Calculated properties

Compound  Symmetry  Method  Result  experimental value
Au3P11  Cm  r²SCAN  elastic constant (C46) -1.1 GPa  -
α-PbO2-type CaCl₂  -  HSE06  calculated least direct gap 7.17 eV; calculated band gap with spin-orbit coupling 7.16 eV  CaCl2 (Pnnm): band gap = 10.5 eV (single crystal, XPS and quantum yield)